Crystal	Symmetry	Method	Unit-cell volume [Å³]	Number of atoms in the cell
MnAl$_2$WO$_8$	Cmmm, No. 65	r2SCAN+U	230.9	24